Computed values

At the DFT (PBEsol) level, orthorhombic Al4PtNiRu2 (space group Cmmm) shows a unit cell volume of 208.0 Å³ and a number of atoms in the cell of 16.

According to r2SCAN meta-GGA, monoclinic ZrGe2SiO8 (space group P2/m) has a unit cell volume (24 atoms) of 237.9 Å³.

At the r²SCAN+SOC level, Ta3Nb4 (space group I4/mmm) shows a unit cell volume of 252.5 Å³ and a number of formula units Z of 2.

At the r2SCAN meta-GGA level, cubic PbNaSb (space group F-43m) shows a unit cell volume of 415.3 Å³ and a number of atoms in the cell of 12.

According to r²SCAN+rVV10, orthorhombic Bi4O7 (space group Pna21) has a unit cell volume of 667.5 Å³ and a number of atoms in the cell of 44.

According to PET-OMat-S (machine-learned potential), hexagonal W3Ta3Si2Ge (space group P-62m) has a unit cell volume of 142.5 Å³ and a number of atoms in the cell of 9.

According to RPBE, Bi3O4Cl (space group C2/c) has a unit cell volume of 689.9 Å³, a number of formula units Z of 4 and a volume per atom of 21.56 Å³.

At the MACE-MPA-0 (machine-learned potential) level, tetragonal Zn2TiSi (space group P4/mmm) shows a unit cell volume of 57.33 Å³ and a number of atoms in the cell of 4.

According to HSE06 hybrid DFT, Ba3ZnN2O (space group P4/mmm) has a unit cell volume of 154.4 Å³ and a number of formula units Z of 1.

According to r²SCAN+D3, Cu3Au-type Cu3Pd has a unit cell volume (4 atoms) of 48.48 Å³ and a volume per atom of 12.12 Å³.

According to PET-OMat-S (machine-learned potential), orthorhombic Ru2MoNb3 (space group Cmmm) has a unit cell volume (Z = 2) of 196.2 Å³.

At the vdW-DF-cx level, SrPdP (space group P63/mmc) shows a unit cell volume of 130.9 Å³, a number of atoms in the cell of 6 and a volume per atom of 21.81 Å³.

According to AM05, antifluorite potassium oxide has a unit cell volume of 262.6 Å³ and a number of atoms in the cell of 12.

According to PET-OMat-S (machine-learned potential), CsRbSnI6 (space group F-43m) has a unit cell volume of 1718 Å³ and a number of atoms in the cell of 36.

According to r2SCAN meta-GGA, Pt5InAs (space group P4/mmm) has a unit cell volume (7 atoms) of 114.9 Å³.

At the r2SCAN meta-GGA level, orthorhombic AuNb (space group Cmme) shows a unit cell volume of 141.3 Å³ and a number of formula units Z of 4.